Calculated properties

1. strontium gold antimonide Sr2AuSb (Fm-3m): r2SCAN min. optical phonon freq. at Γ (imag. as negative) 45.03 cm-1, average lattice thermal conductivity at 300 K 0.877 W/(m K), average lattice thermal conductivity of the isotopically pure crystal at 300 K 0.878 W/(m K)